Simulation summary

formula & space group & theory & result \\
\hline
Hf3TiO8 & C2/m & AM05 & cell volume 284.5 Å³; number of formula units Z 2 \\
MgNbOsGa & F-43m & MACE-MPA-0 (machine-learned potential) & cell volume 251.6 Å³; number of atoms in the cell 16; volume per atom 15.73 Å³ \\